Computed values

GGA-PBEsol predicts that As_S (next to 4 Zn) in MgZn2S3 (space group P31m, #157) (1 in 18) has a substitution energy E_sub of 2.61 eV.
GGA-PBEsol gives Se_O (next to 4 Mg and 2 Zn) in MgZnO2 (space group P2/m, #10) (1 in 16) a substitution energy E_sub of 5.85 eV.
HSE gives Cd_Mg (4-fold site) in Mg9Si5 (space group P63/m, #176) (1 in 18) a substitution energy E_sub of 0.45 eV.
r²SCAN predicts that Sn_Mg (next to 6 Mg and 8 Sc) in Mg5Sc6Al (space group Cmmm, #65) (1 in 15) has a substitution energy E_sub of -1.73 eV.
GGA-PBEsol gives Sn_Ge (5-fold site) in URh2Ge2 (space group Cmme, #67) (1 in 12) (remark: not the ground state) a substitution energy E_sub of 0.89 eV.
r²SCAN predicts that Ta_Hf in Hf2Cr3Mn (space group R-3m, #166) (1 in 8) has a substitution energy E_sub of 0.01 eV.
HSE predicts that Ti_Nb (site 1 of 3) in Nb5WC2N4 (space group Imm2, #44) (1 in 10) has a substitution energy E_sub of -0.05 eV.
PET-OMat-S (machine-learned potential) gives Ni_Pd (next to 3 Ag, 6 Pd and 5 Sc) in Sc3Pd4Ag (space group R-3m, #166) (1 in 16) a substitution energy E_sub of 0.85 eV.
mBEEF gives Te_P (site 3 of 3) in In5AlP6 (space group C2, #5) (1 in 18) (remark: doubtful: it includes the strain energy of another functional's geometry) a substitution energy E_sub of 1.28 eV.
SevenNet-l3i5 (machine-learned potential) gives Zr_Hf in AlB2-type hafnium diboride (space group P6/mmm, #191) (1 in 8) a substitution energy E_sub of 0.06 eV.
r²SCAN gives Pd_Rh (9-fold site) in YRh4Ga6 (space group P-6m2, #187) (1 in 12) a substitution energy E_sub of 0.16 eV.
DFT-LDA predicts that Pb_In (site 2 of 2) in In2Ga4BP7 (space group Cm, #8) (1 in 4) (remark: doubtful: it includes the strain energy of another functional's geometry) has a substitution energy E_sub of 1.74 eV.
MACE-MPA-0 (machine-learned potential) gives Pt_Nb in CrB-type niobium monoboride (1 in 14) a substitution energy E_sub of 2.02 eV.
HSE gives Rh_Mo (site 2 of 2) in β′-molybdenum(VI) oxide (space group P21/c, #14) (1 in 8) (remark: doubtful: the cell isn't fully relaxed) a substitution energy E_sub of 7.87 eV.
GGA-PBEsol gives Zn_Ti in A15 Ti3Pt (1 in 24) a substitution energy E_sub of 0.48 eV.
r²SCAN predicts that As_Sb in ZrPd2Sb (space group P63/mmc, #194) (1 in 8) has a substitution energy E_sub of 0.21 eV.